Simulation summary

We ran DFT-r2SCAN on MoO7Po2 (P21/c) and found that its unit cell volume is 583.6 Å³, its number of atoms in the cell is 40 and its volume per atom is 14.59 Å³.